Calculated properties

| crystal | space group | functional | result | measured |
|---|---|---|---|---|
| KCd4As3 | R-3m, no. 166 | GGA-PBE | density ρ 5.41 g/cm3; decomposition energy (negative if stable) -24 meV atom⁻¹; atomisation energy per atom 1.85 eV per atom; DOS(EF) 0.032 per eV per atom | - |
| YCo2In | Pmma | r²SCAN | density ρ 7.35 g/cm3; atomisation energy per atom 4.29 eV per atom; DOS(EF) 0.553 per eV per atom | - |
| RuGaAl | P4/nmm, no. 129 | r²SCAN | density ρ 7.91 g/cm3; decomposition energy (negative if stable) 45 meV atom⁻¹; atomisation energy per atom 4.80 eV per atom; DOS(EF) 0.07 per eV per atom | - |
| LiBeH3 | P21 | r²SCAN | density ρ 0.74 g/cm3; decomposition energy (negative if stable) 26 meV atom⁻¹; atomisation energy per atom 2.73 eV per atom | - |
| monoclinic vanadium sesquioxide | - | r²SCAN+U+rVV10 | density ρ 4.94 g/cm3; decomposition energy (negative if stable) -52 meV atom⁻¹ | V2O3 (corundum, R-3c): density = 4.87 g/cm³ (given as specific gravity) |
| EuLuN2 | P4/nmm, no. 129 | r²SCAN | density ρ 10.07 g/cm3; decomposition energy (negative if stable) 45 meV atom⁻¹; atomisation energy per atom 5.56 eV per atom; DOS(EF) 0.81 per eV per atom | - |
| Ag2VF6 | P-1 | r²SCAN+U | density ρ 5.10 g/cm3; decomposition energy (negative if stable) -30 meV atom⁻¹ | - |
| WOs3 | P63/mmc, no. 194 | GGA-PBE | density ρ 21.30 g/cm3; atomisation energy per atom 8.46 eV per atom; DOS(EF) 0.83 per eV per atom | - |